Simulation summary

r2SCAN run on (11-1) monoclinic GaRuO₄ surface in P2₁/c, top layer O, then GaRuO₂, from the bulk band edges finished: surface electron affinity (EA) = 6.43 eV
PBEsol run on (010) monoclinic Rb₂In₂As₂O surface in C2/m, 10.7 Å slab finished: surface electron affinity (EA) = 3.34 eV
HSE06 run on YScN2 in P4/mmm, (001) surface, ending in ScN over YN, from the bulk band edges finished: surface electron affinity (EA) = 3.71 eV
HSE06 run on (01-12) rhombohedral Sr₁₄Al₈Ge₃ surface in R-3, top layer 2 Sr, then Al, from the bulk band edges finished: surface electron affinity (EA) = 2.62 eV
HSE06 run on (110) tetragonal Ag₂InAlSe₄ surface in I-4, top layer AgAlSe₂, then Se, from the bulk band edges finished: surface electron affinity (EA) = 4.64 eV
PBEsol run on HfSnPtS₆, isolated sheet finished: electron affinity (EA) = 4.97 eV
HSE06 run on (010) beta-calcium orthosilicate surface, top layer a half layer of Ca₂O₂, then CaO₂, Si, 2 O, Si, CaO₂ and Ca₂O₂, from the bulk band edges finished: surface electron affinity (EA) = -0.86 eV
r2SCAN run on (100) half-Heusler ScNiSb surface, top layer a half layer of Ni, then ScSb, from the bulk band edges finished: surface electron affinity (EA) = 3.44 eV